Simulation summary

- MoSb [P63/mmc]: DFT-PBEsol (remark: doubtful) unit cell volume 83.52 Å³, number of formula units Z 2, volume per atom 20.88 Å³
- YBS3 [Pna2_1]: DFT-PBE unit-cell volume 387.8 Å³, number of atoms in the cell 20
- Hf4AuN2S [P-6m2]: DFT-HSE06 volume of the unit cell 120.3 Å³, number of formula units Z 1
- Zr9Co2P4 [P4/mbm]: DFT-r2SCAN unit cell volume 537.0 Å³, number of formula units Z 2